## TcYO4Br (C2/m)
r2SCAN meta-GGA results
net magnetic moment: 0.0 μB/atom

## BiTlRb2 (P21/m)
r²SCAN+rVV10 results
mean Bader basin volume (Rb): 34.2 Å³
mean Bader basin volume (Tl): 49.0 Å³
mean Bader basin volume (Bi): 61.7 Å³

## CoPa2MoO8 (I-4)
r²SCAN+U results
magnetisation: 0.081 T

## Np3TlCs4O12 (Im-3m)
HSE06 hybrid DFT results
computed least direct gap: 2.59 eV